Simulation summary

orthorhombic IrNi$_2$Cr in Pmm2, no. 25, 193Ir Mössbauer spectroscopy by DFT (r2SCAN) => Ir Mössbauer isomer shift with respect to iridium metal 1.27 mm/s
Ni5IrGe2 in Pbam, 193Ir Mössbauer spectrum by DFT (r2SCAN) => Ir Mössbauer isomer shift with respect to iridium metal 0.01 mm/s
tetragonal GaIr$_2$BaP in I4mm, no. 107, 193Ir Mössbauer spectroscopy by DFT (r2SCAN) => Ir Mössbauer isomer shift with respect to iridium metal -0.46 mm/s
WCr4Ir in F-43m, 193Ir Mössbauer spectrum by DFT (r2SCAN) => Ir Mössbauer isomer shift with respect to iridium metal 0.64 mm/s, quadrupolar splitting for Ir 0.00 mm/s
La2Rh3IrGa4 in P-4m2, 193Ir Mössbauer spectrum by DFT (r2SCAN) => Ir Mössbauer isomer shift with respect to iridium metal -0.03 mm/s
orthorhombic Pd$_2$IrMg$_3$ in Cmmm, no. 65, 193Ir Mössbauer spectroscopy by DFT (r2SCAN) => Ir Mössbauer isomer shift with respect to iridium metal -0.39 mm/s
Sr2MgIr2Ga in Ibam, 193Ir Mössbauer spectrum by DFT (r2SCAN) => Ir Mössbauer isomer shift with respect to iridium metal 1.46 mm/s
triclinic IrRhSr$_2$O$_8$ in P-1, no. 2, 193Ir Mössbauer spectroscopy by DFT (r2SCAN) => Ir Mössbauer isomer shift with respect to iridium metal 1.72 mm/s
rhombohedral IrLi$_2$NaCl$_6$ in R3, no. 146, 193Ir Mössbauer spectroscopy by DFT (r2SCAN) => Ir Mössbauer isomer shift with respect to iridium metal -2.11 mm/s
tetragonal Ir$_2$TaHfCa in I-4m2, no. 119, 193Ir Mössbauer spectroscopy by DFT (r2SCAN) => Ir Mössbauer isomer shift with respect to iridium metal 2.79 mm/s
monoclinic IrTi$_4$Hf in C2/m, no. 12, 193Ir Mössbauer spectroscopy by DFT (r2SCAN) => Ir Mössbauer isomer shift with respect to iridium metal 2.03 mm/s
orthorhombic IrNi$_6$V in Amm2, no. 38, 193Ir Mössbauer spectroscopy by DFT (r2SCAN) => Ir Mössbauer isomer shift with respect to iridium metal 1.37 mm/s
tetragonal AlIr$_2$NbSr in I-4m2, no. 119, 193Ir Mössbauer spectroscopy by DFT (r2SCAN) => Ir Mössbauer isomer shift with respect to iridium metal 2.19 mm/s
hexagonal Al$_3$IrHf$_2$ in P6$_3$/mmc, no. 194, 193Ir Mössbauer spectroscopy by DFT (r2SCAN) => Ir Mössbauer isomer shift with respect to iridium metal 0.49 mm/s
Sc3IrAl3Ge2 in P-62m, 193Ir Mössbauer spectrum by DFT (r2SCAN) => Ir Mössbauer isomer shift with respect to iridium metal 1.01 mm/s
tetragonal In$_5$IrPu in P4/mmm, no. 123, 193Ir Mössbauer spectroscopy by DFT (r2SCAN) => Ir Mössbauer isomer shift with respect to iridium metal -0.70 mm/s
hexagonal Cu$_2$Ir$_3$Mg$_3$B in P-62m, no. 189, 193Ir Mössbauer spectroscopy by DFT (r2SCAN) => Ir Mössbauer isomer shift with respect to iridium metal -0.23 mm/s
orthorhombic IrCr in Pnma, no. 62, 193Ir Mössbauer spectroscopy by DFT (r2SCAN) => Ir Mössbauer isomer shift with respect to iridium metal 1.06 mm/s
orthorhombic IrZrAs in Imm2, no. 44, 193Ir Mössbauer spectroscopy by DFT (r2SCAN) => Ir Mössbauer isomer shift with respect to iridium metal 0.06 mm/s
Rh2IrZn in P4/mmm, 193Ir Mössbauer spectrum by DFT (r2SCAN) => Ir Mössbauer isomer shift with respect to iridium metal 0.48 mm/s
tetragonal PdIrSr$_2$N in P4/mmm, no. 123, 193Ir Mössbauer spectroscopy by DFT (r2SCAN) => Ir Mössbauer isomer shift with respect to iridium metal 1.88 mm/s
monoclinic Ir$_2$Y$_3$Si$_4$ in C2/m, no. 12, 193Ir Mössbauer spectroscopy by DFT (r2SCAN) => Ir Mössbauer isomer shift with respect to iridium metal 0.23 mm/s
rhombohedral Ir$_2$RhHf$_4$ in R-3m, no. 166, 193Ir Mössbauer spectroscopy by DFT (r2SCAN) => Ir Mössbauer isomer shift with respect to iridium metal 2.28 mm/s
La8Rh3IrAu4 in R-3m, 193Ir Mössbauer spectrum by DFT (r2SCAN) => Ir Mössbauer isomer shift with respect to iridium metal 3.70 mm/s
orthorhombic IrGa$_2$BiO$_8$ in Cmmm, no. 65, 193Ir Mössbauer spectroscopy by DFT (r2SCAN) => Ir Mössbauer isomer shift with respect to iridium metal 0.05 mm/s
tetragonal IrRh$_2$Ni in P4mm, no. 99, 193Ir Mössbauer spectroscopy by DFT (r2SCAN) => Ir Mössbauer isomer shift with respect to iridium metal 0.59 mm/s
rhombohedral Ir$_3$Zr$_2$Ge in R-3m, no. 166, 193Ir Mössbauer spectroscopy by DFT (r2SCAN) => Ir Mössbauer isomer shift with respect to iridium metal 0.39 mm/s
hexagonal Ir$_3$TiB$_4$ in P6$_3$/m, no. 176, 193Ir Mössbauer spectroscopy by DFT (r2SCAN) => Ir Mössbauer isomer shift with respect to iridium metal 0.20 mm/s
orthorhombic In$_3$IrF in Cmmm, no. 65, 193Ir Mössbauer spectroscopy by r²SCAN+rVV10 => Ir Mössbauer isomer shift with respect to iridium metal 0.24 mm/s
orthorhombic IrNi$_3$Hf$_4$ in Pmm2, no. 25, 193Ir Mössbauer spectroscopy by DFT (r2SCAN) => Ir Mössbauer isomer shift with respect to iridium metal 2.32 mm/s
AgIrAsO6 in P-31c, 193Ir Mössbauer spectrum by DFT (r2SCAN) => Ir Mössbauer isomer shift with respect to iridium metal 0.33 mm/s